DFT results

We ran r2SCAN on Sc2Rh5SiB2 [P4/mbm] and found that its Sc-3d N(EF) per eV per Sc atom is 0.16, its Rh-4d N(EF) per eV per Rh atom is 0.21, its Si-3p N(EF) per eV per Si atom is 0.11 and its B-2p N(EF) per eV per B atom is 0.11.